Simulation summary

At the r²SCAN level, TbZnSn [P6_3/mmc] shows a ħω_max of 25 meV.
At the r²SCAN level, Li2CdSn [Fm-3m] shows a ħω_max of 41 meV.